Simulation summary

When Zr6NiAu2 (P-62m) is calculated with r²SCAN, the bulk modulus K is 122 GPa. We ran r²SCAN on CoNi2OsIr4Pt2 (P4/mmm) and found that its bulk modulus K is 286 GPa.